* MgB2C2 [Pnma]: r2SCAN total spin moment 0.00 μB/formula unit
* ZrIrCuSn [F-43m]: r2SCANh total spin moment 0.00 μB/formula unit
* Fe7InCN [F-43m]: r2SCAN (remark: another spin order may be lower) total spin moment 18.21 μB/formula unit
* MnH2 [I4/mmm]: LDA (remark: not the ground state) total spin moment 0.00 μB/formula unit
* L12 VPt3: HISS (remark: doubtful) total spin moment 1.28 μB/formula unit
* TlCaCrF6 [Imma]: r2SCAN+U total spin moment 3.00 μB/formula unit
* LaNi2Al3 [Cmcm]: r2SCAN total spin moment 0.00 μB/formula unit
* Ge3N4 [P31c]: HSE06 total spin moment 0.00 μB/formula unit